Calculated properties

Q: What does r²SCAN give for Heusler Ni2TiGa (Fm-3m)?
A: The unit cell volume (16 atoms) is 198.2 Å³ and the volume per atom is 12.39 Å³.

Task: estimate the PBEsol result for Al3 Pd1 Sr1 (I4mm).
Answer: volume of the unit cell (10 atoms) 205.1 Å³

Q: What does CHGNet 0.3.0 (machine-learned potential) give for Be1 O4 Te1 (I-4)?
A: The unit cell volume (12 atoms) is 181.6 Å³.

Task: estimate the PET-OMAD-S (machine-learned potential) result for SnSiGe2 (R3m).
Answer: conventional cell volume (hexagonal axes) 296.7 Å³ and number of formula units Z 3

Q: What does HSE06 give for In6 Mo1 O12 (R-3)?
A: The cell volume (hexagonal axes, Z = 3) is 697.1 Å³.

Q: What does rev-vdW-DF2 give for Ge1 Se1 Sn1 Te1 (Pmn21)?
A: The conventional cell volume (8 atoms) is 222.2 Å³ and the volume per atom is 27.78 Å³.

Q: What does PBEsol give for C1 Ru3 Ti1 (Pm-3m)?
A: The unit cell volume is 63.02 Å³ and the number of formula units Z is 1.

Task: estimate the PBEsol result for Au5 In2 Sn2 (P-3m1).
Answer: volume of the conventional unit cell (Z = 1) 192.2 Å³